hexagonal molybdenum(IV) telluride, fluorine incorporated on the tellurium sublattice
functional: HSE
transition level above valence band (+1/0): 0.52 eV
transition level below conduction band (+1/0): 0.68 eV

tetragonal Ca₂Pt₄Al₃Ge (P4̄m2)
functional: r²SCAN
states at the Fermi level: 0.51 per eV per atom

cubic CoNiIrGa (F4̄3m)
functional: r²SCAN
states at the Fermi level: 0.49 per eV per atom

trigonal Ti₁₀GaSb₆ (P3̄1m)
functional: r²SCAN
energy of formation: -0.59 eV per atom

monoclinic bismuth thiobromide (P2₁/m), freestanding sheet, 1 layer thick
functional: r²SCAN+D3(BJ)
cleavage energy: 0.22 J/m²

La2MgAg (P4/mmm)
functional: r²SCAN
energy of formation: -0.18 eV per atom

CePdSn (P-62m)
functional: r²SCAN
bulk modulus: 89 GPa

rhombohedral NaLi₂CrF₆ (R3)
functional: r²SCAN+U
hole mass (in the ab plane): 27 m_e
hole mass (along c): 16 m_e

triclinic CuSe₆Br₂ (P1̄)
functional: r²SCAN+rVV10
electron mass (at 20° from the normal to the ab plane): 2.6 m_e
electron mass (at 13° from [1−10]): 3.8 m_e
electron mass (at 30° from a): 14 m_e

PbHg3Te4 (P-43m)
functional: LDA
remark: without LO-TO splitting
top optical phonon: 128 cm⁻¹

trigonal Hf₄Sb₂AsP (P3̄m1), neutral arsenic antisite on the antimony site, 32-atom supercell
functional: v2-sregTM
remark: doubtful
density of states within about 0.4 eV of the Fermi level: 0.264 states/eV per atom

cubic Lu₃MgAs₃Te (I4̄3m)
functional: r²SCAN
energy of formation: -1.46 eV per atom